DFT results

r2SCAN meta-GGA gives tetragonal O48 Pb16 Ru1 Ti15 (I4mm) a unit cell volume (160 atoms) of 2083 Å³.
DFT (PBEsol) predicts that rhombohedral CsNbO₃ (cesium niobate) (R3m) has a conventional cell volume (hexagonal axes, 15 atoms) of 221.2 Å³.
PET-OMat-S (machine-learned potential) predicts that SrAl4 (I4/mmm) has a unit cell volume of 223.3 Å³, a number of formula units Z of 2 and a volume per atom of 22.33 Å³.
r2SCAN meta-GGA gives hexagonal Nd1 Pb1 Pt1 (P6̄2m) a conventional cell volume (Z = 3) of 216.1 Å³.
r2SCAN meta-GGA gives triclinic Ge1 Sc1 W2 (P1̄) a conventional cell volume (Z = 12) of 841.4 Å³.
r2SCAN meta-GGA gives cubic Ba1 Ir2 (Fd3̄m) a unit cell volume of 488.4 Å³, a number of atoms in the cell of 24 and a volume per atom of 20.35 Å³.
PET-OMat-S (machine-learned potential) gives monoclinic Hf1 Sn1 Ta1 W1 (Pm) a volume of the unit cell (Z = 2) of 156.9 Å³.
r2SCAN+rVV10 gives monoclinic Ac1 Ce1 K2 Se4 (P2/m) a cell volume (8 atoms) of 260.4 Å³.
DFT (PBEsol) gives trigonal Co2 Si4 V1 W2 (P3m1) a volume of the conventional unit cell of 128.0 Å³ and a number of atoms in the cell of 9.
r2SCAN meta-GGA gives orthorhombic Bi1 Cu3 S4 (Pmn2₁) a cell volume V (Z = 2) of 322.1 Å³ and a volume per atom of 20.13 Å³.
AM05 predicts that cubic Cu₂Sb (dicopper antimonide) (Fm3̄m) has a volume of the unit cell of 218.2 Å³ and a number of atoms in the cell of 12.
r2SCAN+rVV10 gives orthorhombic F1 Fe1 Ni1 O2 (Pnma) a cell volume V (Z = 4) of 207.8 Å³ and a volume per atom of 10.39 Å³.
GFN1-xTB (tight binding) gives tetragonal Co2 Ni1 Ru1 Si8 (P4/mmm) (remark: doubtful: it relaxed to a cell whose proportions differ from the given one's by over 8%) a unit cell volume (Z = 1) of 177.0 Å³.
r2SCAN+U gives Li2Ni(PO4)2 (Cm) a cell volume of 272.7 Å³ and a number of atoms in the cell of 26.
DFT (PBEsol) gives orthorhombic Ge2 Pb2 Se1 Te3 (Pmmm) a cell volume V of 229.3 Å³, a number of formula units Z of 1 and a volume per atom of 28.66 Å³.
r2SCAN meta-GGA predicts that La3CuSiTe7 (P63) has a volume of the unit cell (Z = 2) of 763.0 Å³.